DFT results

[r2SCAN] SrCa2SnS4 (Pmn21): magnetic moment = 0.00 μB/formula unit
[r²SCAN+rVV10] BaCa3Ni2 (C2/m): magnetic moment per formula unit = 0.19 μB
[r2SCAN] Mg3NbRh4 (Pmmm): total magnetic moment = 0.00 μB/formula unit
[r2SCAN] ErAgTe2 (P-421m) (remark: other calculations of this phase find no net moment): total magnetic moment = 2.95 μB per formula unit
[PBEsol] Sr2(BN2)(N3) (R-3m): total magnetic moment = 0.00 μB per formula unit
[r2SCAN] Na2Al4O7 (P-3): net moment = 0.00 μB/formula unit
[r2SCAN] KBaRu4As4 (Cmmm): net moment = 0.00 μB/formula unit
[r2SCAN] CdZnBr4 (I41cd): magnetic moment = 0.00 μB/formula unit
[r²SCAN+rVV10] PbSn7O16 (Cmmm): total spin moment = 0.00 μB per formula unit
[r2SCAN] cesium tetrathioantimonate (I-43m): magnetic moment = 0.00 μB/formula unit
[LDA] Ti4CrN4 (I4/m): magnetic moment = 0.00 μB per formula unit
[r2SCAN] Ag2MnCl4 (I-4) (remark: another spin order may be lower): total spin moment per formula unit = 5.00 μB
[r2SCAN] NaMn4AsS3 (Pmm2): net magnetic moment = 0.00 μB per formula unit
[r²SCAN+rVV10] Ag12Au3Te6SBr (R3): total spin moment per formula unit = 0.00 μB
[r2SCAN] PbBi2Nb2O9 (I4/mmm): net moment per formula unit = 0.00 μB
[r2SCAN] ScHf2NbC3N (R3m): magnetic moment per formula unit = 0.00 μB